First-principles data

Calculations on VK4F6 (R-3c) with r²SCAN+U yield a V_zz at the V nucleus of 0.114 ×10²¹ V/m², a η_Q(V) of 0.00, an absolute value of eQV_zz/h at the vanadium nucleus of 0.143 MHz, a max. NQR freq. (V) of 0.031 MHz, a V_zz at the F nucleus of 3.90 ×10²¹ V/m² and a η_Q(F) of 0.20.

With DFT-PBEsol, we obtain for Zr2TiC3 (P-3m1) a calculated density of 6.25 g/cm³, an energy relative to competing phases of 52 meV per atom and a N(E_F) of 0.15 per eV per atom.

Calculations on Ta-site W (W_{Ta}) in TaI2Cl3 (P-1) with r²SCAN+rVV10 with HSE06 band edges yield a number of unpaired electrons per defect of charge +1 of 0.00, a number of unpaired electrons per defect of charge 0 of 1 and a number of unpaired electrons per defect of charge -1 of 2.

With WC, we obtain for Pb3SeTe2 (Immm) a calculated minimum direct energy gap of 0.491 eV.

With DFT-r2SCAN, we obtain for a (10-11) slab of Al10ZnO16 (R3m) (remark: may be polar) an E_surf of 1.76 J/m^2.

With r²SCAN+rVV10, we obtain for Cd6OS5 (P-4m2) an atomic volume of 23.2 Å^3/atom.

Calculations on In3Hf2Mg (Cmmm) with DFT-r2SCAN yield an imaginary part of the interband dielectric function at 0.5 eV of 28, an imaginary part of the interband dielectric function at 0.75 eV of 22, an imaginary part of the interband dielectric function at 1 eV of 24, an imaginary part of the interband dielectric function at 1.25 eV of 22, an imaginary part of the interband dielectric function at 1.5 eV of 24 and an imaginary part of the interband dielectric function at 2 eV of 23.

With DFT-PBEsol, we obtain for chalcopyrite magnesium silicon diphosphide a calculated minimum direct energy gap of 1.148 eV. When it is measured, the band gap is 2.03 eV (chalcopyrite).

Calculations on Pb3Sr5F (I4/mcm) with DFT-r2SCAN yield a V_zz at the F nucleus of 0.53 ×10²¹ V/m² and a η_Q(F) of 0.00.

Calculations on Bi3In (C222) with r²SCAN+rVV10 (remark: metallic, and in good metals electrons carry most of the heat) yield a K/μ of 6.26, a longitudinal sound velocity of 2.50 km s⁻¹, a S-wave velocity V_S of 0.91 km s⁻¹, a Debye-averaged speed of sound of 1.03 km s⁻¹, a Debye temperature of 97 K and a minimum lattice thermal conductivity of 0.24 W/(m K).

Calculations on CuPd6Sr2Ge (C2/m) with DFT-r2SCAN yield a CIE 1976 lightness of 79, a CIELAB a* of -1, a b* (CIELAB color) of 1 and a colour coordinate C* (CIELAB) of 2.

With LDA (VWN), we obtain for Zr2TaRh (Cmmm) a density of states within about 0.4 eV of the Fermi energy of 0.913 states/eV per atom.

Calculations on plutonium(III) chloride (P63/m) with r²SCAN+U yield a Pu 6d PDOS per atom integrated over occupied states of 1.8, a Pu 5f PDOS per atom integrated over occupied states of 5.2, an occupied Pu 5f band centre relative to the VBM of -0.89 eV, a Cl 3p PDOS per atom integrated over occupied states of 5.3 and an occupied Cl 3p band centre relative to the VBM of -2.82 eV.

With mBEEF, we obtain for RhCoAs2 (P21/m) a density of states within about 0.2 eV of the Fermi energy of 0.524 states/eV per atom.

Calculations on Zn-site Al (Al_{Zn}) in Zn2SrBaO2Se2 (P3m1) (on the 1c lattice site with fractional coordinates 2/3, 1/3, 0.77) with r²SCAN with HSE06 band edges yield a (1+/0) level relative to the valence band maximum of 3.11 eV and a (1+/0) level's depth below the conduction band minimum of 0.03 eV.

Calculations on Ni12Er2P7 (P-6) with DFT-r2SCAN yield a formation energy per atom of -0.82 eV/atom.

Calculations on HfCuAl5 (P4/mmm) with DFT-r2SCAN yield an absolute value of eQV_zz/h at the copper nucleus of 10.7 MHz and a max. NQR freq. (Cu) of 5.33 MHz.

Calculations on Ba2MnO4 (I4/mmm) with r²SCAN+U yield an elastic stiffness C11 of 206 GPa, an elastic stiffness C12 of 83.0 GPa, an elastic stiffness C13 of 60.9 GPa, an elastic stiffness C33 of 167 GPa, an elastic stiffness C44 of 39.0 GPa and an elastic stiffness C66 of 97.7 GPa.

With DFT-r2SCAN, we obtain for Zn2Au2Mg2Sr (R-3m) an imaginary part of the interband dielectric function at 3 eV of 7.6 and an imaginary part of the interband dielectric function at 5 eV of 4.7.

With AFQMC on cohesion (with the RPA's size correction), we obtain for CaZn2F6 (P-31m) an atomisation energy per atom calculated with AFQMC of 4.20 eV/atom and a fraction of the cohesive energy due to electron correlation of 25 %.

With r²SCAN+U, we obtain for Cr2(SO4)3 (P21/c) a distance to the convex hull of 0.0 meV per atom and a calculated density of 3.25 g/cm³. When Cr2(SO4)3 (R-3) is measured, the density is 3.012 g/cm³ (powder).

With DFT-PBEsol, we obtain for a neutral Fe-on-Ni antisite (next to 4 Co, 4 Ni and 4 Pd) in FeCo2PdNi4 (P-4m2) (32-atom cell) a density of states within about 0.4 eV of the Fermi energy of 1.077 states/eV per atom, a near-E_F spin polarization of -55.14 %, a net spin magnetisation per cell of 37.47 Bohr magnetons and a largest atomic spin magnetic moment of 2.867 Bohr magnetons.

With PET-OMAD-S (machine-learned potential), we obtain for Al2Ga3P4Sb (Imm2) a G_Hill of 37.55 GPa, a Hill Young's modulus E_H of 96.03 GPa, a ν_VRH of 0.279, a theoretical Vickers hardness (H_v, empirical model) of 5.670 GPa, a polycrystalline P-wave velocity of 5.612 km s⁻¹ and an isotropic aggregate V_S of 3.109 km s⁻¹.

With DFT-r2SCAN, we obtain for IrRu2W (Ama2) a DOS at E_F of 0.63 per eV per atom.